Calculated properties

[r2SCAN meta-GGA] YMg6Ni6 [Immm, #71]: product of resistivity and electron mean free path along the least favourable axis = 21.9 ×10⁻¹⁶ Ω m²
[r2SCAN meta-GGA] ZnY2Pd3 [P4/mmm, #123], -1% biaxial strain in the (001) plane (remark: doubtful: the k-mesh, or the interpolation on it, may be too coarse): electronic density of states near the Fermi level (within about 0.2 eV) = 0.465 states/eV per atom, elastic strain energy = 2.361 meV atom⁻¹, ⟨σ∥⟩ (tension positive) = -1.280 GPa
[r2SCAN meta-GGA] Li2MgGa [P4/nmm], (101) surface: workfunction = 3.09 eV
[r2SCAN meta-GGA] calcium titanate-type MgAl2O4: K/μ = 1.62, longitudinal sound velocity = 10.0 km/s, transverse sound velocity = 5.82 km/s, mean sound velocity vm = 6.46 km/s, Debye temperature (ΘD) = 942 K, κph,min = 2.9 W/m-K [measured: MgAl2O4 (spinel, Fd-3m): longitudinal speed of sound 9.95 km/s, transverse speed of sound 5.522 km/s (single crystal, 298 K, natural spinel disordered by heat treatment, isotropic average from single-crystal elastic constants, resonant ultrasound), Debye temperature 884 K (from elastic constants)]
[r2SCAN+rVV10] C9H7NOS2 [P21/c, #14]: zz component of the O electric-field-gradient tensor in its principal axis system = -14.8 ×10²¹ V/m², asymmetry parameter of the electric field gradient at O = 0.04, absolute value of the nuclear quadrupole coupling constant of oxygen = 9.16 MHz, O NQR frequency ν_NQR (highest line) = 2.75 MHz, zz component of the N electric-field-gradient tensor in its principal axis system = -6.71 ×10²¹ V/m², asymmetry parameter of the electric field gradient at N = 0.15
[revTPSS] Ti2NbMo2 [R-3m, #166]: mass density = 7.83 g/cm^3, DOS at EF = 1.20 per eV per atom
[r2SCAN+rVV10] As2Te2S [P-1, #2]: energy above the ground-state hull = 59 meV atom⁻¹, atomization energy per atom = 2.85 eV per atom, mass density = 4.91 g/cm^3, ΔEf with SOC = -0.009 eV per atom
[r2SCAN meta-GGA] Li2SrOs2O7 [I4/mmm], 189Os Mössbauer spectrum: isomer shift δ at the Os site referred to the iridium-189 source = 0.09 mm/s
[DFT (PBEsol)] TiRu2Ge, (110)-oriented film, about 8 Å thick, with Si for the outermost Ge: average distance from each atom to its closest neighbor = 2.525 angstrom, geometric thickness (center to center of the outermost atoms) = 6.394 angstrom, shortest interatomic distance between a substituted site and the remainder of the film = 2.552 angstrom
[r2SCAN meta-GGA] AgCrSnSe2S2 [Imm2, #44], at 300 K: κph ∥ a = 2.3 W/m-K, b-direction phonon thermal conductivity kph = 2.8 W/m-K, κL,c = 2.4 W/m-K
[HSE06 hybrid DFT] BaNi2Si [Pmmn, #59]: mean atomic volume = 19.7 Å³ per atom
[r2SCAN meta-GGA] CaPaF6 [Fm-3m]: average Bader volume per Ca atom = 12.0 Å^3, average Bader volume per Pa atom = 18.4 Å^3, average Bader volume per F atom = 18.5 Å^3
[HSE06+SOC] Zn2Ti3O8 [P4332], holes: largest ratio of power factor to scattering time at 300 K = 13 ×10¹⁰ W/(m K² s)
[r2SCAN meta-GGA] Ti2S3 [P-31c, #163]: DOS at EF = 0.60 per eV per atom
[r2SCAN+U] wolframite-type MnMoO4 [P2/c], at 600 K: upper cut-off frequency enclosing 50% of the integrated spectral thermal conductivity κ(ω) = 87 cm⁻¹, upper cut-off frequency enclosing 90% of the integrated spectral thermal conductivity κ(ω) = 336 cm⁻¹
[r2SCAN+U] RbTl2UI6 [R3, #146]: 5f-projected electron count per U site in the occupied bands = 3.2, occupied U 5f band center relative to the valence band maximum = -0.12 eV, 5p-projected electron count per I site in the occupied bands = 5.4, occupied I 5p band center relative to the valence band maximum = -2.34 eV